Simulation summary

Task: estimate the vdW-DF-cx result for A15 IrTi3.
Answer: density of states within about 0.2 eV of the Fermi energy 1.350 states/eV per atom

Task: estimate the AM05 result for In2Ga2P3Sb in R3m.
Answer: density of states within about 0.2 eV of the Fermi energy 0.030 states/eV per atom

Q: What does PBEsol give for the (100) surface of Ca-Mg-Y compound Ca2Mg5Y in I4/mmm, No. 139 (13.3 Å film) (remark: doubtful)?
A: The density of states within about 0.2 eV of the Fermi energy is 0.749 states/eV per atom.

Task: estimate the HISS result for chromium nitride (Cr2N) in P4_2/mnm, No. 136.
Answer: density of states within about 0.2 eV of the Fermi energy 0.480 states/eV per atom